r2SCAN meta-GGA gives CaZn2In(101) [Pmma] (terminated by half a plane of Zn over Ca) a tensile surface stress τ averaged over in-plane directions of 0.9 N/m.

v2-sregTM gives BaPdAlSi2(100) [I-4m2] (8.6 Å film) an E_vac − EF of 3.53 eV.

r2SCAN meta-GGA predicts that MnV4Se8 [F-43m] (at 600 K) has a phonon thermal conductivity (κph) of 3.4 W/mK, a lattice thermal conductivity without isotope scattering of 3.4 W/mK, a lattice thermal conductivity of a polycrystal with 100 nm grains of 2.1 W/mK, a lattice thermal diffusivity αL of 1.8 mm²/s, a constant-volume volumetric heat capacity ρc_v of 1.92 MJ/(m³ K) and a heat-capacity-weighted anharmonic linewidth (% of frequency) of 2.4.

r²SCAN with spin–orbit coupling gives holes in Ag2InGaO4 [P-3m1] (remark: The undoped crystal's own electrons and holes change the coefficient by 10 μV/K or more up to 10¹⁸ per cm³ at 600 K and up to 10¹⁹ at 900 K, and the second set's often at heavier doping and lower temperature too. Those values, of which some even have their sign reversed, hang on the gap, and on giving electrons and holes the same relaxation time. r2SCAN usually makes a gap too narrow. HSE06 gives these bands a gap of 1.74 eV) a thermopower at 600 K for a doping level of 1e+18 cm⁻³ of 803 μV K⁻¹, a thermopower at 600 K for a doping level of 1e+19 cm⁻³ of 627 μV K⁻¹, a thermopower at 600 K for a doping level of 1e+20 cm⁻³ of 429 μV K⁻¹ and a thermopower at 600 K for a doping level of 1e+21 cm⁻³ of 230 μV K⁻¹.